Simulation summary

Q: What does r2SCAN meta-GGA give for ZrTa2Mo2C5 [C2/m] (+3% biaxial strain in the (100) plane, other dimensions held)?
A: The density of states within about 0.2 eV of the Fermi level is 0.222 states/eV per atom, the energy relative to the unstrained cell is 40.27 meV/atom and the mean in-plane stress, positive in tension is 17.65 GPa.

Task: estimate the r2SCAN meta-GGA result for SrCu6Si2 [P4/mmm].
Answer: unscreened plasma energy of free electrons 5.42 eV, least unscreened plasma energy over polarisations 4.77 eV, lowest plasmon 14.25 eV, plasmonic quality −ε1/ε2 at 633 nm 0.56, sunlight absorbed by an opaque piece 35 % and daylight through a 10 nm film 32 %

Task: estimate the HSE06 with spin–orbit coupling result for Hg2P3Cl [C2/c].
Answer: undoped carriers of each sign (900 K) 1.5e+15 per cm³

Task: estimate the r2SCAN+rVV10 with HSE06 band edges result for an Au-on-Ba antisite defect in BaAu2SnS4 [C2221].
Answer: transition level above valence band (0/-1) 0.23 eV, transition level below conduction band (0/-1) 1.24 eV, transition level above valence band (-1/-2) 1.37 eV and transition level below conduction band (-1/-2) 0.11 eV

Q: What does MACE-MPA-0+D3(BJ) (machine-learned potential) give for Sb2SSeTe [P21/m] (+1% biaxial strain in the (010) plane)?
A: The volume is 28.1 Å³/atom.

Task: estimate the r2SCAN with HSE06 band edges result for an interstitial Ru atom in rhombohedral YOF.
Answer: emission width at 300 K (hole capture at charge +1) 0.75 eV

Task: estimate the r2SCAN meta-GGA result for Ru2VGe [P4/mmm].
Answer: plasma frequency 2.07 eV, rms Fermi velocity 2.58 ×10⁵ m/s, resistivity times mean free path 31.9 ×10⁻¹⁶ Ω m², lowest plasma frequency 1.92 eV, highest plasma frequency 2.35 eV and resistivity times mean free path along best axis 26.5 ×10⁻¹⁶ Ω m²

Q: What does r2SCAN meta-GGA give for SrCa3Si8 [P-3m1]?
A: The bulk modulus is 64 GPa.

Task: estimate the r2SCAN meta-GGA result for Pd7GaP2 [I4/mmm].
Answer: mean Bader charge (Pd) -0.10 e, mean Bader charge (Ga) 0.66 e and mean Bader charge (P) 0.02 e

Q: What does r2SCAN with HSE06 band edges give for interstitial O in delafossite CuGaO2 [R-3m]?
A: The unpaired electrons (charge +1) is 1, the unpaired electrons (charge 0) is 2 and the unpaired electrons (charge -1) is 1.

Task: estimate the r2SCAN meta-GGA result for Sc3GeN2 [P63/mmc].
Answer: net magnetic moment 0.00 μB/atom

Q: What does DFT-LDA give for TaMnIrAl [F-43m] (-0.75% uniaxial strain along [111])?
A: The lowest optical phonon at the zone centre (negative if imaginary) is 174.0 cm⁻¹.

Task: estimate the HSE06 hybrid DFT result for a native Y interstitial in Y2(CN2)3 [R-3c].
Answer: transition level above valence band (+3/+1) 2.99 eV, transition level below conduction band (+3/+1) 2.24 eV, transition level above valence band (+1/-1) 4.04 eV, transition level below conduction band (+1/-1) 1.19 eV, transition level above valence band (-1/-3) 4.59 eV and transition level below conduction band (-1/-3) 0.64 eV

Task: estimate the r2SCAN+U result for Fe2Pd(P2O7)2 [P21/c].
Answer: electron density of states mass 23 m_e, effective density of conduction states at 300 K 2.8e+21 per cm³, distance to the next conduction band of its spin 0.00 eV, hole density of states mass 19 m_e, effective density of valence states at 300 K 2.1e+21 per cm³ and distance to the next valence band of its spin 0.00 eV

Q: What does r2SCAN meta-GGA give for Sm3ReO7 [Amm2]?
A: The shear modulus is 67.3 GPa, the Young's modulus is 173 GPa, the Poisson ratio is 0.28, the density is 8.25 g/cm³, the hydrostatic bulk modulus is 121 GPa and the universal anisotropy index is 0.67.

Q: What does r2SCAN meta-GGA give for CdGeO3 [R3c] (on the lattice of ZnGeO3)?
A: The median energy of the optical transitions is 11.09 eV.